SevenNet-0 (machine-learned potential) gives the Mn-Fe-Pt compound MnFe4Pt3 (Pm, monoclinic) (+2% biaxial strain in the (001) plane) (remark: doubtful) a ⟨σ∥⟩ (tension positive) of 3.278 GPa.

DFT-r2SCAN predicts that the zinc molybdenum nitride Zn3MoN4 (Pmn2_1, orthorhombic) (-3% biaxial strain in the (001) plane, other dimensions held) has a ⟨σ∥⟩ (tension positive) of -12.68 GPa.

DFT-PBEsol predicts that the barium copper oxide BaCu2O2 (I4_1/amd, tetragonal) (+3% biaxial strain in the (110) plane, other dimensions held) has a ⟨σ∥⟩ (tension positive) of 4.880 GPa.

DFT-r2SCAN predicts that the barium tin oxide Ba6SnO8 (Fm-3m, cubic) (+3% biaxial strain in the (001) plane) has a ⟨σ∥⟩ (tension positive) of 3.733 GPa.